Calculated properties

Boltzmann equation in the hybrid HSE06 gives Bi2CuFeO6 in R3 (remark: without scattering by spins, k-mesh untested) an anisotropy factor κ_lat(max)/κ_lat(min) at room temperature from the BTE with the HSE06 hybrid functional of 1.39, a lattice thermal conductivity along the least conductive direction at room temperature (BTE, HSE06) of 2.55 W/mK and a Tr(κph)/3 at room temperature at the HSE06 level of 3.2 W/mK.
Boltzmann equation in the hybrid HSE06 predicts that Ni2GeO4 in Fd-3m, no. 227 (remark: without scattering by spins) has an anisotropy factor κ_lat(max)/κ_lat(min) at room temperature from the BTE with the HSE06 hybrid functional of 1.00, a lattice thermal conductivity along the least conductive direction at room temperature (BTE, HSE06) of 34.67 W/mK and a Tr(κph)/3 at room temperature at the HSE06 level of 34.7 W/mK.